Simulation summary

Within mBJ, wurtzite ZnSe in P63mc (at 0.5 GPa) is found to have a direction-averaged hole mass mh (harmonic mean) of 0.443 mₑ. As measured, ZnSe (phase not stated) at ambient pressure has a hole mass of 0.6 m_e (300 K, zincblende and wurtzite not distinguished).
NaBeSiF7 in R3 was studied in r2SCAN meta-GGA, where its magnetic moment equals 0.00 Bohr magnetons per atom.